First-principles data

NbLi2O3 (#71) by r²SCAN -> ε″ (interband, 0.5 eV) 0.12, ε″ (interband, 0.75 eV) 0.07, ε″ (interband, 1 eV) 0.08, ε″ (interband, 1.25 eV) 0.08, ε″ (interband, 1.5 eV) 0.07, ε″ (interband, 2 eV) 0.06
C12H18BrN4O3Re (#2) by r2SCAN+rVV10 -> average volume per atom 9.8 Å3/atom